Calculated properties

Task: estimate the r²SCAN result for TlSe-type KInS2 (I4/mcm).
Answer: vibrational entropy (50 K) 18.8 J/(mol K), vibrational entropy (100 K) 52.0 J/(mol K), vibrational entropy (200 K) 104.8 J/(mol K), vibrational entropy (298 K) 140.8 J/(mol K), vibrational entropy (600 K) 208.0 J/(mol K) and vibrational entropy (1000 K) 258.4 J/(mol K)

Q: What does r²SCAN give for Ag$_{6}$Mg$_{5}$Sc (Immm)?
A: The energy above hull is 21 meV/atom, the cohesive energy is 2.69 eV/atom, the states at Fermi level is 0.40 per eV per atom, the unenhanced Sommerfeld coefficient is 11.4 mJ/(mol K²) and the density is 6.11 g/cm³.

Task: estimate the r²SCAN result for Ag$_{7}$Pd$_{5}$ (C2/m).
Answer: energy above hull 8 meV/atom, cohesive energy 3.45 eV/atom, states at Fermi level 0.29 per eV per atom, unenhanced Sommerfeld coefficient 8.0 mJ/(mol K²) and density 11 g/cm³

Q: What does r²SCAN give for Tl3ScCr2Se6 (C2/m)?
A: The energy above hull is 23 meV/atom, the cohesive energy is 3.65 eV/atom, the states at Fermi level is 0.04 per eV per atom, the unenhanced Sommerfeld coefficient is 1.1 mJ/(mol K²), the density is 7.00 g/cm³ and the formation energy with spin-orbit coupling is -0.910 eV/atom.

Task: estimate the r²SCAN result for Al$_{6}$O$_{12}$Sr$_{4}$Te sodalite.
Answer: isochoric heat capacity (50 K) 97 J/(mol K), isochoric heat capacity (100 K) 200 J/(mol K), isochoric heat capacity (200 K) 334 J/(mol K), isochoric heat capacity (298 K) 414 J/(mol K), isochoric heat capacity (600 K) 518 J/(mol K) and isochoric heat capacity (1000 K) 552 J/(mol K)

Task: estimate the r2SCAN+rVV10 result for La4Y3ScSe8 (R-3m).
Answer: energy above hull 15 meV/atom, cohesive energy 5.61 eV/atom, states at Fermi level 0.51 per eV per atom, unenhanced Sommerfeld coefficient 19.2 mJ/(mol K²) and density 6.14 g/cm³

Task: estimate the r²SCAN result for La3Pd4Al7 (C2/m).
Answer: energy above hull 48 meV/atom, cohesive energy 4.59 eV/atom, states at Fermi level 0.45 per eV per atom, unenhanced Sommerfeld coefficient 14.8 mJ/(mol K²) and density 6.17 g/cm³

Task: estimate the r²SCAN result for MnPV (P-62m).
Answer: energy above hull 10 meV/atom, cohesive energy 4.51 eV/atom, states at Fermi level 0.51 per eV per atom, unenhanced Sommerfeld coefficient 3.57 mJ/(mol K²) and density 6.29 g/cm³

Task: estimate the r²SCAN result for BaO$_{6}$PdSe$_{2}$ (C2/c).
Answer: isochoric heat capacity (50 K) 57 J/(mol K), isochoric heat capacity (100 K) 106 J/(mol K), isochoric heat capacity (200 K) 162 J/(mol K), isochoric heat capacity (298 K) 194 J/(mol K), isochoric heat capacity (600 K) 231 J/(mol K) and isochoric heat capacity (1000 K) 242 J/(mol K)

Task: estimate the r²SCAN result for HfZn$_{3}$Zr$_{2}$ (P4/mmm).
Answer: energy above hull 10 meV/atom, cohesive energy 3.99 eV/atom, states at Fermi level 0.16 per eV per atom, unenhanced Sommerfeld coefficient 2.28 mJ/(mol K²), density 8.52 g/cm³ and formation energy with spin-orbit coupling -0.296 eV/atom

Q: What does r²SCAN give for amorphous Ti-Mg-Zr-N (28 at.% Mg, 23 at.% Zr and 19 at.% N, balance Ti) (remark: a learned potential made the glass; some cells are partly ordered)?
A: The vibrational entropy at 300 K is 3.21 k_B per atom and the zero-point energy is 46.1 meV/atom.

Q: What does r²SCAN give for Ag$_{4}$Ga$_{4}$Zn (I4/mmm)?
A: The energy above hull is 83 meV/atom, the cohesive energy is 2.64 eV/atom, the states at Fermi level is 0.27 per eV per atom, the unenhanced Sommerfeld coefficient is 5.67 mJ/(mol K²) and the density is 8.55 g/cm³.